Simulation summary

compound & symmetry & case & method & remark & result \\
\hline
C6H2Cl3OTl & C2/c & - & r²SCAN+rVV10 & - & electron effective mass 1.30 m0 \\
MnFe8 & I4/mmm & - & r2SCAN & - & unscreened intraband plasma energy 4.25 eV; lowest bare plasma energy over all polarisations 4.03 eV; lowest plasmon frequency 15.45 eV; localised surface plasmon Q factor (−ε$_1$/ε$_2$) for 633 nm light 0.11; total solar absorptance of an opaque surface 38 %; luminous transmittance T$_{lum}$ for a 10 nm thin film 19 % \\
Ba$_2$SrWO$_6$ & Pn$\bar{3}$ & - & r2SCAN & - & Bader partial charge averaged over Ba sites 1.61 e; Bader partial charge averaged over Sr sites 1.58 e; Bader partial charge averaged over W sites 3.15 e; Bader partial charge averaged over O sites -1.32 e \\
HgGa$_2$S$_2$Se$_2$ & C2 & [100]–[010] shear strain: +3% & r2SCAN & - & computed E$_g$ (direct) 1.617 eV \\
LaMgMnGe2 & I-4m2 & - & r2SCAN & - & G-modulus 53.7 GPa; modulus of elasticity 129 GPa; Poisson's ratio ν 0.20; calculated density 5.77 g/cc; hydrostatic bulk modulus 72.1 GPa; universal anisotropy 0.08 \\
a-Si$_{22.4}$Y$_{13.1}$O$_{64.5}$ & - & - & r²SCAN+rVV10 & a learned potential made the glass; this method failed its lab check; its conductivities tend to be low & thermal conductivity (Allen-Feldman, 100 K) 0.404 W/mK; thermal conductivity (Allen-Feldman, 150 K) 0.535 W/mK; thermal conductivity (Allen-Feldman, 200 K) 0.623 W/mK; thermal conductivity (Allen-Feldman, 250 K) 0.686 W/mK; thermal conductivity (Allen-Feldman, 400 K) 0.796 W/mK; thermal conductivity (Allen-Feldman, 500 K) 0.835 W/mK \\
ZrNb$_3$C$_3$ & R3m & at 3 GPa & HSE03 & - & atomic volume 12.7 Å^3/atom \\
Y$_5$Al$_4$ & C2/m & - & r2SCAN & - & Y 4d PDOS per atom integrated over occupied states 2.0; occupied Y 4d band center relative to the Fermi level -1.33 eV; Al 3p PDOS per atom integrated over occupied states 2.5; occupied Al 3p band center relative to the Fermi level -1.68 eV \\